When the S self-interstitial in Cd3BeS4 (space group P-43m) is calculated with r2SCAN with HSE06 band edges, the transition level above valence band (+2/+1) is 0.31 eV, the transition level below conduction band (+2/+1) is 2.44 eV, the transition level above valence band (+1/0) is 0.69 eV, the transition level below conduction band (+1/0) is 2.07 eV, the transition level above valence band (0/-2) is 2.07 eV and the transition level below conduction band (0/-2) is 0.68 eV.
When Se vacancy in Cu2HgSiSe4 (space group Pmn21) (site 4b at 0.23 0.16 0.36) is calculated with DD-RSH-CAM, the transition level above valence band (+2/0) is 0.47 eV, the transition level below conduction band (+2/0) is 0.98 eV, the transition level above valence band (0/-1) is 1.26 eV and the transition level below conduction band (0/-1) is 0.19 eV.
When a F-on-O substitution in beta-MgMoO4 (8j site at (0.14, 0.36, 0.61)) is calculated with DFT-HSE06, the transition level above valence band (+1/0) is 3.42 eV and the transition level below conduction band (+1/0) is 1.78 eV.
When the Pb self-interstitial in β-PbO (space group Pbcm) is calculated with DFT-HSE06 (remark: further charges may be stable), the transition level above valence band (+4/+3) is 0.47 eV, the transition level below conduction band (+4/+3) is 2.49 eV, the transition level above valence band (+3/+2) is 0.56 eV, the transition level below conduction band (+3/+2) is 2.40 eV, the transition level above valence band (+2/+1) is 2.10 eV and the transition level below conduction band (+2/+1) is 0.85 eV.